First-principles data

Mg₂InSn₂ (P4/mbm) / r²SCAN / mean Bader charge on magnesium atoms 1.48 e / mean Bader charge on indium atoms 0.05 e / mean Bader charge on tin atoms -1.50 e